First-principles data

TiTa2C3 [I4/mmm]
functional: DFT (PBEsol)
ρλ figure of merit for c-axis transport: 8.495 10⁻¹⁶ Ω m²

ZrTiN2 [P4/mmm], 1 + 1 superlattice
functional: DFT (PBEsol)
ρλ figure of merit for c-axis transport: 6.246 10⁻¹⁶ Ω m²

NbSiC [P4/nmm]
functional: DFT (PBEsol)
ρλ figure of merit for c-axis transport: 4.076 10⁻¹⁶ Ω m²

CuAl2-type Ta2Ni, on the lattice of Ta2Si
functional: DFT (PBEsol)
ρλ figure of merit for c-axis transport: 10.32 10⁻¹⁶ Ω m²